Computed values

Ag2Au4In (space group Cm); r²SCAN; mean Ag–neighbor distance (12 nearest neighbors) 2.932 Å; mean Au–neighbor distance (12 nearest neighbors) 2.942 Å